Computed values

HSE06, with the vacuum from r2SCAN predicts that a (001)-oriented surface of Bi7CdO6Cl11 in P-1, triclinic has an E_vac − E_VBM (HSE06) of 8.36 eV and an E_vac − E_C (HSE06) of 5.59 eV.

HSE06, with the vacuum from r2SCAN+rVV10 predicts that a (100)-oriented surface of ThTeF2 in Pmmn, orthorhombic has an E_vac − E_VBM (HSE06) of 4.41 eV and an E_vac − E_C (HSE06) of 2.30 eV.